PbLaCoSbO6 (space group Pc) / r2SCAN+U / V_zz at the Pb nucleus: -11.8 ×10²¹ V/m² / Pb-site field-gradient asymmetry parameter: 0.68 / V_zz at the La nucleus: -11.2 ×10²¹ V/m² / La-site field-gradient asymmetry parameter: 0.30 / La quadrupolar coupling constant C_Q (absolute value): 56.0 MHz / max. NQR freq. (La): 11.9 MHz